Calculated properties

DFT (r2SCAN) predicts that EuOs4B4 (P4_2/n, No. 86) has a quadrupole coupling size (B) of 1.47 MHz and a highest NQR line (B) of 0.752 MHz.

DFT (r2SCAN) predicts that TiIn (P4/mmm, No. 123) has a quadrupole coupling size (In) of 244 MHz and a highest NQR line (In) of 40.4 MHz.

r²SCAN+rVV10 gives C13H19NO (Cc) a quadrupole coupling size (N) of 3.55 MHz and a highest NQR line (N) of 2.70 MHz.

r²SCAN+U gives CoTiWO6 (P-31c, No. 163) a quadrupole coupling size (Ti) of 7.81 MHz, a highest NQR line (Ti) of 1.67 MHz, a field gradient Vzz (W) of 11.6 ×10²¹ V/m², a field gradient's asymmetry (W) of 0.00, a field gradient Vzz (O) of 2.99 ×10²¹ V/m² and a field gradient's asymmetry (O) of 0.63.

r²SCAN+U predicts that LiLa2MoO6 (P21/c) has a quadrupole coupling size (La) of 56.7 MHz, a highest NQR line (La) of 12.1 MHz, a field gradient Vzz (Mo) of 8.44 ×10²¹ V/m², a field gradient's asymmetry (Mo) of 0.61, a quadrupole coupling size (Mo) of 4.49 MHz and a highest NQR line (Mo) of 1.27 MHz.

DFT (r2SCAN) predicts that ScZrFeNi (P4mm) has a quadrupole coupling size (Zr) of 11.2 MHz, a highest NQR line (Zr) of 3.35 MHz, a field gradient Vzz (Fe) of 0.85 ×10²¹ V/m², a field gradient's asymmetry (Fe) of 0.00, a field gradient Vzz (Ni) of -1.25 ×10²¹ V/m² and a field gradient's asymmetry (Ni) of 0.00.

r²SCAN+rVV10 predicts that Na3Pm3HfS8 (R-3m, No. 166) has a quadrupole coupling size (Hf) of 43.3 MHz and a highest NQR line (Hf) of 9.27 MHz.

DFT (r2SCAN) predicts that Ca2NiPt3As4 (P-4m2, No. 115) has a quadrupole coupling size (Ni) of 1.43 MHz and a highest NQR line (Ni) of 0.713 MHz.